r2SCAN+rVV10 predicts that V2CrS6 (P-31m) (remark: doubtful: the cell and its end members may not have kept one structure) has an energy of mixing from VS2 and CrS2 in the P-3m1 structure of 2.877 meV/atom.